DFT results

## Zr2Cr3Si4 (zirconium chromium silicide) [P21/c]
DFT (r2SCAN) results
EFG tensor eigenvalue V_zz for Zr: 1.48 ×10²¹ V/m²
quadrupole asymmetry parameter for zirconium: 0.61
magnitude of the Zr quadrupole coupling constant: 6.28 MHz
Zr NQR frequency ν_NQR (highest line): 1.77 MHz

## NaWF6 (sodium tungsten fluoride) [C2/m]
r²SCAN+U results
EFG tensor eigenvalue V_zz for Na: 0.124 ×10²¹ V/m²
quadrupole asymmetry parameter for sodium: 0.61
magnitude of the Na quadrupole coupling constant: 0.313 MHz
Na NQR frequency ν_NQR (highest line): 0.166 MHz
EFG tensor eigenvalue V_zz for W: -30.1 ×10²¹ V/m²
quadrupole asymmetry parameter for tungsten: 0.30

## AgPtIO6 [P-31c]
DFT (r2SCAN) results
EFG tensor eigenvalue V_zz for O: -15.8 ×10²¹ V/m²
quadrupole asymmetry parameter for oxygen: 0.58
magnitude of the O quadrupole coupling constant: 9.78 MHz
O NQR frequency ν_NQR (highest line): 2.77 MHz

## Sr2Y2Sn2O [I4/mmm]
DFT (r2SCAN) results
EFG tensor eigenvalue V_zz for Sn: -2.35 ×10²¹ V/m²
quadrupole asymmetry parameter for tin: 0.00
EFG tensor eigenvalue V_zz for O: 0.93 ×10²¹ V/m²
quadrupole asymmetry parameter for oxygen: 0.00
magnitude of the O quadrupole coupling constant: 0.576 MHz
O NQR frequency ν_NQR (highest line): 0.173 MHz

## K2TiAt6 [Fm-3m]
r²SCAN+rVV10 results
EFG tensor eigenvalue V_zz for K: 0.00 ×10²¹ V/m²
EFG tensor eigenvalue V_zz for Ti: 0.00 ×10²¹ V/m²
EFG tensor eigenvalue V_zz for At: 62.3 ×10²¹ V/m²
quadrupole asymmetry parameter for astatine: 0.00

## intermetallic Ti4AgAu [P4/mmm]
DFT (r2SCAN) results
EFG tensor eigenvalue V_zz for Ag: -5.25 ×10²¹ V/m²
quadrupole asymmetry parameter for silver: 0.00

## AgIn3 [R-3m]
DFT (r2SCAN) results
EFG tensor eigenvalue V_zz for Ag: -5.06 ×10²¹ V/m²
quadrupole asymmetry parameter for silver: 0.00

## Y2CrPt3Ge4 (yttrium chromium platinum germanide) [P-4m2]
DFT (r2SCAN) results
EFG tensor eigenvalue V_zz for Y: 3.84 ×10²¹ V/m²
quadrupole asymmetry parameter for yttrium: 0.27
EFG tensor eigenvalue V_zz for Cr: -1.83 ×10²¹ V/m²
quadrupole asymmetry parameter for chromium: 0.00
magnitude of the Cr quadrupole coupling constant: 6.64 MHz
Cr NQR frequency ν_NQR (highest line): 3.32 MHz

## Y3Rh9Sn3Si2 (yttrium rhodium tin silicide) [P-62m]
DFT (r2SCAN) results
EFG tensor eigenvalue V_zz for Y: 2.95 ×10²¹ V/m²
quadrupole asymmetry parameter for yttrium: 0.11
EFG tensor eigenvalue V_zz for Sn: 4.29 ×10²¹ V/m²
quadrupole asymmetry parameter for tin: 0.44
EFG tensor eigenvalue V_zz for Si: -2.02 ×10²¹ V/m²
quadrupole asymmetry parameter for silicon: 0.00

## RbLiZrS3 (rubidium lithium zirconium sulfide) [P21/m]
DFT (r2SCAN) results
EFG tensor eigenvalue V_zz for Rb: -3.70 ×10²¹ V/m²
quadrupole asymmetry parameter for rubidium: 0.83
magnitude of the Rb quadrupole coupling constant: 11.9 MHz
Rb NQR frequency ν_NQR (highest line): 6.62 MHz
EFG tensor eigenvalue V_zz for Li: 0.022 ×10²¹ V/m²
quadrupole asymmetry parameter for lithium: 0.74

## Sm3TiSb5 (samarium titanium antimonide) [P63/mcm]
r²SCAN+rVV10 results
EFG tensor eigenvalue V_zz for Ti: -4.26 ×10²¹ V/m²
quadrupole asymmetry parameter for titanium: 0.00
magnitude of the Ti quadrupole coupling constant: 25.4 MHz
Ti NQR frequency ν_NQR (highest line): 5.45 MHz

## RbYZnCl6 [P-31c]
r²SCAN+rVV10 results
EFG tensor eigenvalue V_zz for Zn: -0.44 ×10²¹ V/m²
quadrupole asymmetry parameter for zinc: 0.00
magnitude of the Zn quadrupole coupling constant: 1.31 MHz
Zn NQR frequency ν_NQR (highest line): 0.393 MHz
EFG tensor eigenvalue V_zz for Cl: -5.62 ×10²¹ V/m²
quadrupole asymmetry parameter for chlorine: 0.95